Calculated properties

| Formula | Space group | Functional | Result |
|---|---|---|---|
| FePdPtCu | I-4m2 | r2SCAN | logarithmic derivative of the magnetic moment with respect to volume 0.23; K 200 GPa |
| Mg2Te3O8 | C2/c, monoclinic | r2SCAN | E_f -1.74 eV/atom |